{"formula": "Ge1 Ir1 Pd1 Si1", "sg": "Pm, monoclinic", "xc": "DFT-LDA", "unit-cell volume [Å³]": 117.3, "number of formula units Z": 2}